compound & symmetry & system & functional & result \\
\hline
strontium hydride chloride (SrHCl) & P4/nmm & - & r2SCAN+rVV10 & maximum acousto-optic figure of merit M2 for longitudinal waves 3.23 10⁻¹⁵ s³/kg; maximum Brillouin figure of merit n⁷p²/(ρv) 96.0 10⁻⁹ m² s/kg; pressure derivative of the average refractive index (dn/dP) 9.63 10⁻³ per GPa; max. stress optical coefficient (SOC) 2.57 per TPa \\
MgReC2 & P63/mmc & wavelength: 633, thickness: 10 & r2SCAN & ΔR between polarizations at 633 nm 10 points \\